DFT results

At the optB88-vdW level, AgI3 [R-3m] shows a volume of 39.7 Å³ per atom. At the r2SCAN+U level, trigonal Sr$_3$Fe$_2$SnO$_9$ [P-3m1] shows a wavelength (dip in reflectance) of 560 nm and a reflectance (dip in reflectance) of 12 %.